DFT results

DFT (r2SCAN) gives trigonal ordered Mg0.8Cd0.2S(01-11) in P3m1 (terminated by Mg over S, Mg and S and, on the other side, terminated by Cd over S, Cd and S) an avg. surface energy γs of 0.70 J/m² and a mean direction-averaged surface stress (tensile positive) of -0.2 N/m.